DFT results

Task: estimate the r2SCANh result for Ca4Ta2O9 [P-3c1, #165].
Answer: unit cell volume (30 atoms) 402.0 Å³

Task: estimate the PBE+D3 result for rocksalt rubidium chloride [Fm-3m, #225].
Answer: unit cell volume (8 atoms) 307.1 Å³

Task: estimate the PET-OMat-S (machine-learned potential) result for In4PBiSb2 [Pmm2, #25].
Answer: unit cell volume 277.3 Å³, number of formula units Z 1 and volume per atom 34.66 Å³

Task: estimate the GAM result for CaMgPd2Ge2 [P-3m1, #164].
Answer: unit cell volume (Z = 1) 117.3 Å³

Task: estimate the vdW-DF-cx result for Zn2MgAl2 [I4/mmm, #139].
Answer: unit cell volume (Z = 2) 176.4 Å³

Task: estimate the r2SCAN+rVV10 result for Si3AsP2 [P-62m].
Answer: unit cell volume (12 atoms) 277.6 Å³

Q: What does BEEF-vdW give for B2 nitinol?
A: The unit cell volume (Z = 1) is 27.52 Å³.

Q: What does PBEsol give for GaIn3As2PSb [Cm]?
A: The unit cell volume (16 atoms) is 440.3 Å³ and the volume per atom is 27.52 Å³.

Task: estimate the r2SCAN+rVV10 result for A15 Ta3Au [Pm-3n, #223].
Answer: unit cell volume 140.1 Å³ and number of formula units Z 2

Task: estimate the LDA result for BaAlTe2F [P4/mmm, #123].
Answer: unit cell volume 123.8 Å³ and number of atoms in the cell 5

Q: What does PET-OMat-S+D3(BJ) (machine-learned potential) give for CsVI3 [P63/mmc, #194]?
A: The unit cell volume (10 atoms) is 381.2 Å³ and the volume per atom is 38.12 Å³.

Task: estimate the r2SCAN+rVV10 result for ZnGa2I4 [P21].
Answer: unit cell volume 491.5 Å³, number of atoms in the cell 14 and volume per atom 35.11 Å³

Q: What does r²SCAN give for Sc3Sb2Te [P-3m1, #164]?
A: The unit cell volume is 153.1 Å³, the number of atoms in the cell is 6 and the volume per atom is 25.52 Å³.

Q: What does r²SCAN give for TlNbO4 [C2/c, #15]?
A: The unit cell volume (24 atoms) is 298.6 Å³.

Q: What does r²SCAN give for TlSbP2S6 [P21, #4]?
A: The unit cell volume (20 atoms) is 507.7 Å³.

Task: estimate the PBEsol result for Mg6SiSn2 [Immm, #71].
Answer: unit cell volume 431.7 Å³ and number of formula units Z 2